Formula	Symmetry	System	Functional	Remark	Result
delafossite CuScO2	R-3m	-	DFT-LDA	-	me* 0.70 m_e
monoclinic Sc2HfCo2 intermetallic	C2/c	-	r2SCAN meta-GGA	-	average interband dielectric loss factor ε″ over the 800–2500 nm band 41
trigonal rubidium calcium cadmium fluoride (Rb3CaCd2F9)	P-3m1	-	r2SCAN meta-GGA	-	V/N 17.3 A^3/atom
MnAsS4	C2/m	sheet, 1 layer	r2SCAN+rVV10	-	cleaving energy 0.31 J/m2
BaP5	P21/m	-	r2SCAN+rVV10	-	real part of the relative permittivity at 633 nm 9.2; imaginary dielectric function ε2(633 nm) 3.6
CoCu3Sn6	P21/c	(001) surface, 13.7 Å film	HSE06 hybrid DFT	-	near-Fermi-level density of states (DOS, window half-width ≈ 0.2 eV) 0.350 states/eV per atom
tetragonal Ga3AgAs2Se2	P-4m2	nitrogen on the selenium site, at the chemical potential limit most favorable to the defect	r2SCAN with HSE06 band edges	-	ΔHf (EF = E_VBM + Eg/2) 2.65 eV
trigonal barium aluminum hafnium oxide (Ba3Al2HfO8)	P-3m1	-	r2SCAN meta-GGA	-	B/G ratio 1.81; longitudinal sound velocity vL 5.67 km s⁻¹; transverse wave speed cT 3.20 km s⁻¹; average acoustic velocity 3.56 km s⁻¹; Debye temp. 428 K; theoretical minimum κL 1.1 W m-1 K-1
In0.25Al0.375Ga0.375P–In0.625Al0.25Ga0.125P heterointerface, (001) orientation, at the in-plane lattice constant of GaAs	-	-	HSE06+SOC	-	conduction band lineup (In0.625Al0.25Ga0.125P measured from In0.25Al0.375Ga0.375P) 0.159 eV; valence band lineup (In0.25Al0.375Ga0.375P measured from In0.625Al0.25Ga0.125P) -0.038 eV; theoretical band gap of In0.25Al0.375Ga0.375P 1.982 eV; theoretical band gap of In0.625Al0.25Ga0.125P 2.103 eV
InMo4O6	P4/mbm	-	r2SCAN+U	-	volume scaling exponent of the magnetic moment 1.40; bulk modulus B 108 GPa
tetragonal RuMnLa2P2O2	P-4m2	double counting: fixed, bands: r2scan, kelvin: 600	r2SCAN+DMFT at 600 K with a fixed double counting	-	spectral weight on magnetic ions normalised to the total at the poorer edge of the DMFT energy gap, assigned 0 if there is no gap or a broad band sets it 0.00 %
monoclinic Cu4GaAl intermetallic	C2/m	-	r2SCAN meta-GGA	-	Cu 3d electron count per atom (filled states) 9.7; EF-referenced center of mass of the occupied Cu 3d partial DOS -3.67 eV; Ga 4s electron count per atom (filled states) 1.2; EF-referenced center of mass of the occupied Ga 4s partial DOS -7.47 eV; Ga 4p electron count per atom (filled states) 2.8; EF-referenced center of mass of the occupied Ga 4p partial DOS -4.30 eV
hexagonal ZnMn4SiC2	P-6m2	-	r2SCAN meta-GGA	-	solar absorptance αs (opaque) 44 %; visible transmittance T_vis at a film thickness of 10 nm 19 %; bandwidth of hyperbolic dispersion 0.00 eV; average interband dielectric loss factor ε″ over the 800–2500 nm band 49
monoclinic MnCo2 intermetallic	C2/m	-	r2SCAN meta-GGA	-	ρλ product along the least favorable axis 12.4 ×10⁻¹⁶ Ω m²; degree of transport spin polarisation 72 %
cubic Ag	Pm-3n	-	SCAN	-	near-Fermi-level density of states (DOS, window half-width ≈ 0.2 eV) 0.268 states/eV per atom
Sr2ZrSe4	Pbam	-	r2SCAN meta-GGA	-	V/N 28.6 A^3/atom
tetragonal Fe5Pt3 intermetallic	I4/mmm	-	HSE06 hybrid DFT	-	E_form -0.39 eV per atom
Sr2ZrPt7Ge3	I-4m2	-	r2SCAN meta-GGA	-	Sr 4d projected DOS at the Fermi level (states/eV per Sr atom) 0.26; Zr 4d projected DOS at the Fermi level (states/eV per Zr atom) 0.22; Pt 5d projected DOS at the Fermi level (states/eV per Pt atom) 0.29; Ge 4s projected DOS at the Fermi level (states/eV per Ge atom) 0.036; Ge 4p projected DOS at the Fermi level (states/eV per Ge atom) 0.48
Zr5Pd4Zn	P4/mmm	-	r2SCAN meta-GGA	-	E_form -0.53 eV per atom
Sr3Hf/a-ZrO2 stack	-	-	r2SCAN meta-GGA	a learned potential made the glass	Φm,vac (separated metal slab) 2.76 eV
triclinic magnesium vanadium oxide (MgV2O4)	P1	-	r2SCAN+U	-	45 component of the elastic stiffness tensor in Voigt notation -1.8 GPa; 46 component of the elastic stiffness tensor in Voigt notation -0.7 GPa; 56 component of the elastic stiffness tensor in Voigt notation 18.4 GPa
orthorhombic rubidium copper vanadium sulfide (RbCu2VS4)	Ama2	p-type carriers	r2SCAN+SOC	The undoped crystal's own electrons and holes change the coefficient by 10 μV/K or more up to 10¹⁸ per cm³ at 900 K, and the second set's often at heavier doping and lower temperature too. Those values hang on the gap, and on giving electrons and holes the same relaxation time. r2SCAN usually makes a gap too narrow	thermoelectric power (TEP) at 600 K with doping of 1e+18 per cubic centimetre 762 uV/K; thermoelectric power (TEP) at 600 K with doping of 1e+19 per cubic centimetre 564 uV/K; thermoelectric power (TEP) at 600 K with doping of 1e+20 per cubic centimetre 367 uV/K; thermoelectric power (TEP) at 600 K with doping of 1e+21 per cubic centimetre 180 uV/K
monoclinic indium gallium zinc oxide (InGaZnO4)	P2/m	complex formed by a missing indium atom and silicon on the gallium site, chemically ordered alloy	r2SCAN meta-GGA	Si_Ga–v_In can rearrange into a lower defect	binding energy Eb ((Si_Ga–v_In)^{-} formed from Si_Ga^{+} + v_In^{2-}, > 0 is attractive) 0.81 eV; binding energy Eb ((Si_Ga–v_In)^{2-} formed from Si_Ga^{+} + v_In^{3-}, > 0 is attractive) 1.06 eV
triclinic La3RuPd intermetallic	P-1	-	r2SCAN meta-GGA	-	bulk modulus K 43 GPa